{"compound": "Ti4Ta2In", "space_group": "C2/m, monoclinic", "method": "r2SCAN + SOC", "orbital moment per In atom for M ∥ [−0.08 0 1] [μB]": -0.004}
{"compound": "Sc3MnB7", "space_group": "Cmcm, orthorhombic", "method": "r2SCAN + SOC", "Mn orbital moment for magnetization along the b axis [μB]": -0.005}
{"compound": "Ba2LaCr2TaO8", "space_group": "P4/mmm", "method": "r2SCAN + SOC", "Cr orbital magnetic moment (spin quantization axis along c) [μB]": -0.026}
{"compound": "VCoNi14", "space_group": "Amm2, orthorhombic", "method": "r2SCAN + SOC", "Co orbital magnetic moment (spin quantization axis along c) [μB]": 0.058, "V orbital moment for magnetization along the b axis [μB]": -0.006, "Co orbital moment for magnetization along the b axis [μB]": 0.066}
{"compound": "BaVF4", "space_group": "Cmcm, orthorhombic", "method": "r2SCAN + SOC", "V orbital magnetic moment (spin quantization axis along c) [μB]": -0.025}
{"compound": "TaCoRu2", "space_group": "P4/mmm, tetragonal", "method": "r2SCAN + SOC", "Co orbital magnetic moment (spin quantization axis along c) [μB]": 0.079, "Co orbital magnetic moment (spin quantization axis along a) [μB]": 0.076}
{"compound": "CoCuSb2", "space_group": "P-3m1, trigonal", "method": "r2SCAN + SOC", "Co orbital magnetic moment (spin quantization axis along c) [μB]": 0.010}
{"compound": "HfCrSi", "space_group": "Pnma, orthorhombic", "method": "r2SCAN + SOC", "Hf orbital magnetic moment (spin quantization axis along a) [μB]": -0.009, "Cr orbital magnetic moment (spin quantization axis along a) [μB]": -0.031, "Cr orbital magnetic moment (spin quantization axis along c) [μB]": -0.029}